Ruddlesden–Popper bilayer strontium ruthenate (space group I4/mmm) was studied in optB88-vdW, where its magnetic moment equals 3.76 μB/formula unit. Within r2SCAN+U, Sr7MgW16O48 (space group C2/m) is found to have a magnetic moment per formula unit of 0.00 μB. Within TPSS, Fe3Ni5 (space group Pmm2) (remark: another spin order may be lower) is found to have a magnetic moment of 11.16 μB/formula unit. Within HSE06, GaAl4P5 (space group Imm2) is found to have a magnetic moment of 0.00 μB per formula unit. CsCu3O2 (space group P-3m1) was studied in r²SCAN, where its magnetic moment per formula unit equals 0.00 μB. Within HSE06, Bi2Ti2O5Se2 (space group I4/mmm) is found to have a magnetic moment of 0.00 μB/formula unit. Within PBE, Fe5Pt3 (space group Im-3m) (remark: another spin order may be lower) is found to have a magnetic moment of 15.72 μB per formula unit. Mg4CoSTe4 (space group I-4) was studied in PBEsol (remark: another spin order may be lower), where its net magnetic moment equals 3.0 μB/formula unit. Within BEEF-vdW, CuCd(SeO3)2 (space group P2_1/c) (remark: in its own antiferromagnetic order) is found to have a magnetic moment per formula unit of 0.00 μB. Within r2SCAN+rVV10, hexagonal perovskite rubidium magnesium hydride (space group P6_3/mmc) is found to have a net moment of 0.00 μB/formula unit. Hf2B2C (space group R-3m) was studied in PBE, where its total magnetic moment per formula unit equals 0.00 μB. TiMnCo4Si2 (space group R-3m) was studied in r²SCAN, where its total magnetic moment per formula unit equals 7.00 μB. MgMnRhPt (space group F-43m) was studied in LDA, where its net magnetic moment per f.u. equals 4.12 μ_B. Within r²SCAN, Ta3B2 (space group P4/mbm) is found to have a magnetic moment per formula unit of 0.00 μB. Within LDA, ReSeTe (space group P-6m2) is found to have a total magnetic moment per formula unit of 0.00 μB. Within r2SCAN+U, Na2NiGaF7 (space group Imma) is found to have a net moment of 0.00 μB/formula unit. Within HSE06, Be4B6O13 (space group R3m) is found to have a total magnetic moment of 0.00 μB per formula unit. Sc3SiTe2 (space group P-3m1) was studied in r²SCAN, where its magnetic moment equals 0.00 μB/formula unit. RbVOF4 (space group Pnma) was studied in PBE+U, where its total magnetic moment equals 0.00 μB per formula unit. Within rev-vdW-DF2, SrNF (space group C2/m) is found to have a total magnetic moment of 0.00 μB per formula unit. Ti2Mn4Au3 (space group P4/nmm) was studied in r²SCAN, where its total spin moment per formula unit equals 0.00 μB. C15 YFe2 (space group Fd-3m) was studied in revPBE+D3, where its total magnetic moment equals 2.96 μB per formula unit. Within r2SCAN+rVV10, Bi3GaTe6 (space group P-3m1) is found to have a net magnetic moment of 0.00 μB per formula unit. Within PBEsol+SOC, tetragonal Mn3Ga is found to have a magnetic moment per formula unit of 1.82 μB.